DFT results

LiAg2SbCl6 in R3 / r²SCAN / effective hole mass parallel to the ab plane: 4.9 m_0 / effective mass of holes in the c direction: 5.6 m_0
Ca2TaVO6 in P-1, No. 2 / r2SCAN+U / effective mass of holes in the c direction: 1.1 m_0
CsPN2 in C2/c / r²SCAN / effective mass of holes in the c direction: 0.81 m_0 / hole effective mass perpendicular to the bc plane: 6.6 m_0
C4H4Cl4O3 in P21/c, No. 14 / r2SCAN+rVV10 / hole effective mass at 12 degrees from the crystallographic c direction: 12 m_0 / hole effective mass at 12° from the normal to the bc plane: 26 m_0 / effective hole mass parallel to b: 50 m_0
NiRuF5 in C2/c, No. 15 / r2SCAN+U / [101] hole mass: 1.7 m_0 / [10−1] hole mass: 45 m_0
LiTl2IrCl6 in P-3m1, No. 164 / r2SCAN+rVV10 / effective hole mass parallel to the ab plane: 2.1 m_0 / effective mass of holes in the c direction: 3.4 m_0
KPd2S3 in R-3m / r²SCAN / effective hole mass parallel to the ab plane: 2.3 m_0 / effective mass of holes in the c direction: 3.6 m_0
Li4Ca3Ge2N6 in C2/m, No. 12 / r²SCAN / effective hole mass parallel to b: 0.72 m_0 / hole effective mass along a direction 2° from [10−1]: 1.0 m_0 / hole effective mass along a direction 4° from [101]: 2.9 m_0
Mn2(CO3)3 in P-1 / r2SCAN+U / hole effective mass along a direction 9° from [1−10]: 2.8 m_0 / hole effective mass along a direction 18° from [101]: 10 m_0 / hole effective mass along a direction 18° from [11−1]: 24 m_0
MgGe3Br8 in R-3m, No. 166 / r2SCAN+rVV10 / effective hole mass parallel to the ab plane: 1.8 m_0 / effective mass of holes in the c direction: 2.6 m_0
K2FeO4 in Pnma / r2SCAN+U / effective hole mass parallel to b: 5.2 m_0 / effective mass of holes in the c direction: 27 m_0
Rb2AgEuF6 in P-1 / r²SCAN / hole effective mass along a direction 12° from [1−11]: 1.8 m_0 / hole effective mass along a direction 11° from [11−1]: 2.0 m_0 / hole effective mass along a direction 2° from [1−1−1]: 5.6 m_0
CaGa2S4 in Fddd / r²SCAN / effective mass of holes in the c direction: 0.51 m_0 / effective hole mass parallel to b: 1.7 m_0 / mh* (∥ a): 1.8 m_0
CaLaON in R3m, No. 160 / r²SCAN / effective hole mass parallel to the ab plane: 6.3 m_0 / effective mass of holes in the c direction: 24 m_0
Sn2VCl6 in P21/c, No. 14 / r2SCAN+U+rVV10 / mh* (∥ a): 24 m_0 / effective hole mass parallel to b: 34 m_0
Ba2CoGe2O7 in P-421m / r2SCAN+U / effective hole mass parallel to the ab plane: 17 m_0
AgC4O2Br2 in P21/c, No. 14 / r2SCAN+rVV10 / mh* (∥ a): 0.95 m_0 / effective hole mass parallel to b: 1.1 m_0
C28H29NO5 in P1 / r2SCAN+rVV10 / hole effective mass along a direction 2° from [110]: 5.1 m_0 / [1−10] hole mass: 16 m_0
LaInS3 in P21/m / r²SCAN / [10−1] hole mass: 0.41 m_0 / effective hole mass parallel to b: 2.5 m_0 / hole effective mass along a direction 3° from [101]: 4.3 m_0
Ac2NpN2Te2 in C2/m, No. 12 / r2SCAN+rVV10 / effective hole mass parallel to b: 0.26 m_0 / effective hole mass along a direction 11° from the a axis: 34 m_0
SrRhF5 in C2/c, No. 15 / r²SCAN / effective mass of holes in the c direction: 3.0 m_0 / hole effective mass perpendicular to the bc plane: 29 m_0 / effective hole mass parallel to b: 40 m_0
MgB9N in R-3m, No. 166 / r²SCAN / effective hole mass parallel to the ab plane: 1.2 m_0 / effective mass of holes in the c direction: 0.50 m_0
Y2Te3 in C2/m, No. 12 / r2SCAN+rVV10 / out-of-plane hole effective mass (⊥ ab): 0.43 m_0 / mh* (∥ a): 0.52 m_0 / effective hole mass parallel to b: 0.54 m_0
NaLiMoO4 in Cmcm, No. 63 / r²SCAN / mh* (∥ a): 1.6 m_0 / effective mass of holes in the c direction: 4.7 m_0 / effective hole mass parallel to b: 7.2 m_0
Sr2PbTiO6 in P21/c, No. 14 / r²SCAN / effective hole mass along a direction 15° from the a axis: 2.8 m_0 / effective hole mass parallel to b: 2.9 m_0 / hole effective mass at 15 degrees from the direction perpendicular to the ab plane: 3.4 m_0
Li2Fe(PO4)2 in P-1, No. 2 / r2SCAN+U / hole effective mass along a direction 27° from [1−11]: 1.3 m_0 / hole effective mass along a direction 24° from [1−1−1]: 30 m_0
Mg2PaPuO8 in Cmmm / r²SCAN / mh* (∥ a): 0.53 m_0 / effective mass of holes in the c direction: 6.2 m_0
thortveitite-type Ca2As2O7 in C2/m / r²SCAN / hole effective mass at 38 degrees from the crystallographic c direction: 2.8 m_0 / effective hole mass parallel to b: 3.3 m_0 / hole effective mass at 38° from the normal to the bc plane: 4.2 m_0
Sr4Nb2O9 in Immm, No. 71 / r²SCAN / mh* (∥ a): 1.1 m_0
K4HoAc3S8 in R-3m, No. 166 / r2SCAN+rVV10 / effective hole mass parallel to the ab plane: 1.4 m_0 / effective mass of holes in the c direction: 4.2 m_0
Ba2CuO2Br in R-3m, No. 166 / r2SCAN+rVV10 / effective hole mass parallel to the ab plane: 8.2 m_0
ZnMnAl4Se8 in P-4, No. 81 / r2SCAN+rVV10 / effective hole mass parallel to the ab plane: 4.2 m_0 / effective mass of holes in the c direction: 3.4 m_0